Computed values

HSE06 run on GaSe [P63mc] finished: computed layer band gap = 2.98 eV